Simulation summary

PBEsol predicts that O$_6$Pb$_2$SnTi in Amm2, #38 has a unit cell volume (Z = 2) of 261.4 Å³.

r2SCANh predicts that LiZn2SbSe4 in I-42m has a unit cell volume (Z = 2) of 410.2 Å³.

PET-OMat-S (machine-learned potential) gives Nb$_{10}$Pb$_7$ in P$\bar{3}$1m, #162 a unit cell volume (Z = 1) of 369.5 Å³.

HSE06 predicts that Mn$_3$SiTa$_2$ in R$\bar{3}$m, #166 (remark: doubtful) has a unit cell volume (hexagonal axes, Z = 3) of 273.3 Å³ and a volume per atom of 15.18 Å³.

HSE06 predicts that NbRuAl in P-6m2 has a unit cell volume of 46.05 Å³, a number of formula units Z of 1 and a volume per atom of 15.35 Å³.

r2SCAN+rVV10 predicts that K$_3$Pu$_2$S$_6$U in C2/m, #12 has a unit cell volume (Z = 2) of 643.9 Å³ and a volume per atom of 26.83 Å³.

vdW-DF2 predicts that Ca$_2$Ga$_4$Sr in Immm, #71 has a unit cell volume (14 atoms) of 396.5 Å³.

r2SCAN+rVV10 predicts that GeK$_2$Te$_4$ in P2$_1$/c, #14 has a unit cell volume of 1031 Å³, a number of atoms in the cell of 28 and a volume per atom of 36.82 Å³.